When a missing N atom in Cs2Sn(NH2)6 (#147) (chemical potentials set by the host's decomposition products) is calculated with r2SCAN+rVV10 with HSE06 band edges, the defect formation energy at the valence band maximum (q = +1) is -1.18 eV, the defect formation energy at the valence band maximum (q = 0) is 1.92 eV and the defect formation energy at the valence band maximum (q = -1) is 5.27 eV.